[HSE06] monoclinic ZrO2 (P21/c), Sc on Zr's site next to Si on Zr's site (remark: the host may rearrange around Sc_Zr–Si_Zr(+1)): net spin magnetic moment m_s at defect charge +1 = 2 μ_B
[r2SCAN] orthorhombic Ni₄IrZn₃ (No. 51), 193Ir Mössbauer spectrum: Ir isomer shift δ (vs. Ir metal) = 0.59 mm/s
[r2SCAN] monoclinic Na₂AgIrF₈ (No. 10): effective electron mass in the b direction = 9.1 mₑ, effective electron mass in the a direction = 15 mₑ
[r2SCAN+rVV10] tetragonal AgCuZnGeTe₄ (No. 82): mean atomic volume = 28.3 A^3/atom
[r2SCAN+U] Ni₀.₆₆₇Ca₀.₃₃₃Nb₂O₆ (No. 60), random-alloy phase: avg. NN spacing (Ni–O) = 2.09 Å, avg. NN spacing (Ca–O) = 2.30 Å
[r2SCAN] monoclinic Y₃Cu₄Si₂(001) slab (No. 12), 15.3 Å thick film (remark: doubtful: the cells may differ in a second way, such as a distortion that only some of them made, so their differences needn't come from the stated change): electronic density of states near the Fermi level (within about 0.2 eV) = 0.443 states/eV per atom
[r2SCAN] Ag2GaAlO4 (I-4): average on-site harmonic force constant for silver = 48 N/m, average on-site harmonic force constant for gallium = 368 N/m, average on-site harmonic force constant for aluminum = 425 N/m, average on-site harmonic force constant for oxygen = 244 N/m
[HSE06] triclinic Ga₂₇As₂₆N (No. 1), O_As, on the 1a site, fractional coordinates 0.87, 0.5, 0.22 (remark: further charges may be stable): (+/−) CTL above the VBM = 0.92 eV, (+/−) CTL below the CBM = 0.15 eV
[r2SCAN + SOC] triclinic Cu₂C₃S₃ (No. 2), hole transport (remark: The undoped crystal's own electrons and holes change the coefficient by 10 μV/K or more up to 10²¹ per cm³ at 300 K, up to 10²¹ at 600 K and up to 10²¹ at 900 K, and the second set's often at heavier doping and lower temperature too. Those values, of which some even have their sign reversed, hang on the overlap, and on giving electrons and holes the same relaxation time. r2SCAN can close a real gap. HSE06 gives these bands no gap): Seebeck coefficient at 600 K and a carrier concentration of 1e+18 cm⁻³ = -34 μV/K, Seebeck coefficient at 600 K and a carrier concentration of 1e+19 cm⁻³ = -34 μV/K, Seebeck coefficient at 600 K and a carrier concentration of 1e+20 cm⁻³ = -33 μV/K, Seebeck coefficient at 600 K and a carrier concentration of 1e+21 cm⁻³ = -17 μV/K
[vdW-DF3-opt2] triclinic strontium lithium aluminum nitride (No. 2): enthalpy of formation = -1.35 eV atom⁻¹
[r2SCAN] WAlSi (P3212): crystallographic density D_x = 9.34 g cm⁻³, energy relative to the most stable decomposition products = 0 meV atom⁻¹, cohesive energy = 5.66 eV atom⁻¹, N(E_F) = 0.49 per eV per atom
[r2SCAN+rVV10] trigonal Pt₅SSe₄Te₅ (No. 156), neutral V_Se (site 2 of 4), 45 atoms/cell: average outward relaxation of the first-neighbor shell around the defect = -0.079 Å, maximum change in position of a host atom = 0.337 Å
[HSE06] SrGa2B2O7 (Cmcm), (111) surface, ending in half a plane of O over GaB, O, half a plane of O and O, from the bulk band edges: surface electron affinity (EA) = 2.94 eV
[PBEsol] cubic NaMoTl₂F₆ (No. 225), Zn_Tl, 1 out of 8: lattice constant a = 8.602 Å, avg. dopant–NN distance (12 neighbors) = 3.208 Å, change in average atomic volume = 0.639 %
[r2SCAN+U+rVV10] orthorhombic vanadium(IV) fluoride (No. 65): VBM offset between the two spin channels = 1.94 eV, conduction band edge splitting ΔE_c between spin channels = 0.69 eV
[r2SCAN] amorphous Si64Mg36 oxynitride with 63% N (remark: a learned potential made the glass): ε(0) = 8.884